SrCa2PdO5 (strontium calcium palladium oxide) in #71 by r2SCAN shifted to the HSE06 gap → calculated absorption onset relative to the band gap 0.31 eV, energy at which direct absorption first reaches 10 per micrometre 2.62 eV, absorption coefficient at 589 nm from direct transitions 2.5 per μm, ideal PCE at 0.5 μm absorber thickness (direct transitions only) 21.1 %
HfGeO4 in #31 by r2SCAN → lowest zone-center optical phonon frequency (negative if imaginary) -42.69 cm-1, average electronic part of the relative permittivity 4.684, n_avg (long-wavelength limit, mean over directions) 2.164
As2Se3 in #62 by HSE06+D3 → calculated direct gap E_g^dir 1.28 eV, calculated energy gap including spin-orbit interaction 1.16 eV, density ρ 5.62 g cm⁻³, energy relative to the most stable decomposition products 23 meV per atom [observed: As2Se3 (amorphous): optical gap = 1.76 eV (300 K, liquid quenched), density = 4.62 g/cm³ (290 K); As2Se3 (phase not stated): smallest direct gap = 2.2 eV (single crystal, optical absorption and photoconduction)]
Zr3Ni2Pd2Sb4 in Pm by HSE06 → calculated energy gap including spin-orbit interaction 0.00 eV